Calculated properties

Within r2SCAN, La3SiO2N3 (space group #42) (remark: signs depend on the cell's orientation) is found to have a piezoelectric strain coefficient (d15) of 0.8 pC/N, a piezoelectric strain coefficient (d24) of -19.4 pC/N, a piezoelectric strain coefficient (d31) of -0.2 pC/N, a piezoelectric strain coefficient (d32) of -0.3 pC/N and a piezoelectric strain coefficient (d33) of -8.6 pC/N.

WInO4 (space group #14) was studied in HSE06, where its lowest optical phonon at the zone centre (negative if imaginary) equals 84.93 cm⁻¹.

Within r2SCAN, the (112) face of Mn5Ga2Al (space group #139) is found to have a work function of 4.24 eV.

Within r2SCAN+rVV10, C5H16NO5P (space group #2) is found to have a field gradient Vzz (P) of -4.04 ×10²¹ V/m², a field gradient's asymmetry (P) of 0.68, a field gradient Vzz (N) of 0.144 ×10²¹ V/m², a field gradient's asymmetry (N) of 0.87, a quadrupole coupling size (N) of 0.071 MHz and a highest NQR line (N) of 0.069 MHz.